Computed values

| Compound | Symmetry | Theory | Mean spins with what they induce (Ni) [μB] |
|---|---|---|---|
| monoclinic NiAsF | P2₁ | r2SCAN | 1.24 |